DFT results

Ti2TaVGe2 [P-4m2] / hybrid DFT (HSE06) / heat of formation: -0.61 eV atom⁻¹
Ga2AlSe2S2 [P-3m1], (0001) surface / band alignment in G0W0 (on r2SCAN's bands) / surface ionisation potential of the most stable crystal face from one-shot GW: 8.44 eV / surface G0W0 electron affinity: 5.58 eV
Cd4ZnTe5 [R3m] / hybrid DFT (HSE06) / κL along a at 300 K (HSE06, BTE): 4.63 W/(m·K) / BTE-calculated LTC along the b axis at 300 K using HSE06: 4.63 W/(m·K) / BTE-predicted c-direction phonon thermal conductivity κph at 300 K in HSE06: 4.40 W/(m·K) / phonon mean free path at 50% cumulative lattice thermal conductivity at 300 K (BTE, HSE06): 123.9 nm / orientation-averaged phonon thermal conductivity at 300 K excluding phonon-isotope scattering (BTE with the HSE06 hybrid functional): 4.61 W/(m·K) / 4-phonon to total scattering rate ratio τ_4ph⁻¹/τ_tot⁻¹ for heat-carrying modes at 300 K (HSE06): 20.4 %
RbMoH2Cl8 [P-1] / hybrid DFT (HSE06) / largest sphere-integrated Mo moment magnitude: 0.70 Bohr magnetons
Tl4TiS4 [P21/c] / r2SCAN+rVV10 / me* along b: 3.6 m_e / out-of-plane (⊥ ab) electron effective mass m*: 4.9 m_e / effective electron mass in the a direction: 6.6 m_e
BaPt [P63/mmc] / PBEsol with spin–orbit coupling / resistivity ρ at 300 K: 39.0 uOhm cm
CuMnIn2Se4 [I-42m] / r2SCAN+rVV10 / volume per atom: 26.1 A^3/atom
Ca2AcNbN4 [Pmn21] / DFT (r2SCAN) / energy above hull (E_hull): 0.0 meV atom⁻¹ / E_coh: 5.55 eV atom⁻¹ / ρ: 5.17 g/cc / E_form (SOC): -1.389 eV atom⁻¹